First-principles data

TiNbRu2 in Fm-3m; SevenNet-0 (machine-learned potential); volume of the unit cell (Z = 4): 247.0 Å³; volume per atom: 15.44 Å³